Computed values

1. sodium lead scandium oxide NaPb$_2$ScO$_6$ (R3, No. 146): r2SCAN hole mass (in the ab plane) 6.0 m_e, hole mass (along c) 5.9 m_e
2. Ba$_2$PbTeO$_6$ (C2/m, No. 12): r2SCAN hole mass (at 4° from c) 0.66 m_e, hole mass (along b) 0.68 m_e, hole mass (at 4° from the normal to the bc plane) 2.5 m_e
3. La(OH)$_2$F (P2$_1$/m, No. 11): r2SCAN hole mass (along b) 1.6 m_e, hole mass (at 15° from c) 3.0 m_e, hole mass (at 15° from the normal to the bc plane) 7.4 m_e
4. C11H12ClN3S2 (P-1): r2SCAN+rVV10 hole mass (at 9° from [1−1−1]) 1.0 m_e, hole mass (at 24° from [11−1]) 7.6 m_e, hole mass (at 10° from [1−11]) 27 m_e
5. C$_{22}$H$_{30}$O$_6$S$_2$ (P$\bar{1}$, No. 2): r2SCAN+rVV10 hole mass (along a) 2.3 m_e, hole mass (at 11° from the normal to the ac plane) 49 m_e
6. LiNiAsO$_4$ (Imma, No. 74): r2SCAN+U hole mass (along b) 1.6 m_e, hole mass (along a) 2.1 m_e, hole mass (along c) 15 m_e
7. Tl2CdSnBr6 (R3): r2SCAN+rVV10 hole mass (in the ab plane) 0.93 m_e, hole mass (along c) 0.92 m_e
8. RbMgH3 (R-3m): r2SCAN hole mass (in the ab plane) 1.3 m_e, hole mass (along c) 0.86 m_e
9. LiZnPS$_4$ (lithium zinc thiophosphate) (I$\bar{4}$, No. 82): r2SCAN hole mass (in the ab plane) 1.1 m_e, hole mass (along c) 1.4 m_e
10. Sr4Ca3MnO8 (R-3m): r2SCAN+U hole mass (in the ab plane) 1.7 m_e, hole mass (along c) 1.8 m_e
11. Li5VO(PO4)2 (Ibam): r2SCAN+U hole mass (along c) 1.3 m_e
12. ordered Ba$_{0.5}$Sr$_{0.5}$RuO$_4$ (R$\bar{3}$, No. 148): r2SCAN hole mass (in the ab plane) 14 m_e
13. rhombohedral Ag3Bi2K2Rb (R-3m): r2SCAN+rVV10 hole mass (in the ab plane) 0.94 m_e, hole mass (along c) 0.44 m_e
14. CaCu$_2$SiSe$_4$ (I$\bar{4}$2m, No. 121): r2SCAN hole mass (in the ab plane) 1.0 m_e, hole mass (along c) 0.64 m_e
15. spurrite (Ca$_5$Si$_2$O$_8$(CO$_3$)): r2SCAN hole mass (along c) 1.4 m_e, hole mass (along b) 40 m_e
16. cesium copper iodide Cs$_3$Cu$_2$I$_5$ (Pnma, No. 62): r2SCAN+rVV10 hole mass (along b) 10 m_e, hole mass (along c) 25 m_e, hole mass (along a) 33 m_e
17. tantalum vanadium oxide TaVO$_4$ (C2/m, No. 12): r2SCAN+U hole mass (along c) 9.2 m_e, hole mass (along b) 21 m_e, hole mass (normal to the bc plane) 49 m_e
18. Na$_3$NpO$_4$(OH)$_2$·6H$_2$O (C2/c, No. 15): r2SCAN+rVV10 hole mass (at 13° from the normal to the bc plane) 13 m_e, hole mass (at 13° from c) 40 m_e
19. actinium bismuth chromium oxide AcBiCr$_2$O$_6$ (R3, No. 146): r2SCAN+U hole mass (in the ab plane) 3.5 m_e, hole mass (along c) 5.0 m_e
20. Cu$_4$SiP$_8$ (I4$_1$/a, No. 88): r2SCAN hole mass (in the ab plane) 0.87 m_e, hole mass (along c) 1.0 m_e
21. calcium iron rhenium oxide Ca$_3$Fe$_2$Re$_2$O$_{12}$ (P1, No. 1): r2SCAN+U hole mass (at 2° from [11−1]) 4.6 m_e, hole mass (at 29° from the normal to the ac plane) 8.2 m_e
22. potassium gold sulfide KAuS (Cmcm, No. 63): r2SCAN+rVV10 hole mass (along c) 0.57 m_e, hole mass (along a) 1.5 m_e, hole mass (along b) 2.9 m_e
23. BiSbO$_3$ (R$\bar{3}$, No. 148): r2SCAN+rVV10 hole mass (in the ab plane) 1.0 m_e, hole mass (along c) 2.4 m_e
24. RbLiPdF6 (P312): r2SCAN hole mass (in the ab plane) 17 m_e, hole mass (along c) 29 m_e